crystal  symmetry  method  unit cell volume (Z = 2) [Å³]
CoWMo2Si8 (cobalt tungsten molybdenum silicide)  Immm, no. 71  MACE-MPA-0 (machine-learned potential)  316.2